DFT results

Within HSE06, Sc at the Hf position (Sc_Hf) in a-O66.67Hf33.33 (remark: this method failed its lab check; a learned potential made the glass) is found to have a standard deviation over sites of the transition level above valence band (0/-1) of 0.20 eV.
tetragonal intermetallic LaRh2Ga2 (112) in P4/nmm (top layer RhGa, then La2Rh2Ga2) was studied in r2SCAN, where its tensile surface stress averaged over directions equals 1.2 N/m.
tetragonal intermetallic Ti2MoGa2 in P4/mbm was studied in r2SCAN, where its nearest neighbours (Ga–Ga) equals 2.44 Å, its nearest neighbours (Ti–Ga) equals 2.53 Å and its nearest neighbours (Mo–Ga) equals 2.67 Å.
orthorhombic Al2NP in Pmn21 was studied in r2SCAN, where its longest distance from N to its first shell of neighbours equals 2.021 Å.
Within r2SCAN+rVV10, Ca2YSe3 in P-3m1 is found to have an electrons per atom (filled shells, Y 4d) of 2.1, an electrons per atom (filled shells, Se 4p) of 5.1 and a band centre from the Fermi level (filled shells, Se 4p) of -4.59 eV.
SrRh6SiAs3 in P-6m2 was studied in r2SCAN, where its permittivity at 633 nm (ε1) equals 2.8 and its permittivity at 633 nm (ε2) equals 21.
Within r2SCAN, B6SbP5 in P31m is found to have an energy of formation of -0.29 eV/atom.
Within r2SCAN, monoclinic lanthanum scandium arsenide (La5ScAs6) in C2/m is found to have a density of states within about 0.4 eV of the Fermi level of 0.100 states/eV per atom.
hexagonal lithium arsenide (Li2As) in P-62c was studied in r2SCAN, where its colour CIELAB (L*) equals 62, its colour CIELAB (a*) equals -3, its colour CIELAB (b*) equals -9 and its colour CIELAB (C*) equals 10.
Within r2SCAN, rhombohedral Cu2Cr3AsS8 in R-3m is found to have a states at the Fermi level of 0.40 per eV per atom.
rhombohedral vanadium carbide (V2C) in R-3m (on the lattice of Mo2C) was studied in GAM, where its density of states within about 0.2 eV of the Fermi level equals 1.073 states/eV per atom, its mean Fermi velocity equals 1.840 10⁵ m/s, its Drude plasma energy (mean over directions) equals 2.608 eV, its Drude plasma energy (in the basal plane) equals 2.499 eV, its Drude plasma energy (along c) equals 2.812 eV and its resistivity times mean free path, ρλ (mean over directions) equals 13.28 10⁻¹⁶ Ω m².
trigonal sodium lithium titanium fluoride (NaLiTiF6) in P312 was studied in MS0, where its energy of formation equals -3.28 eV/atom.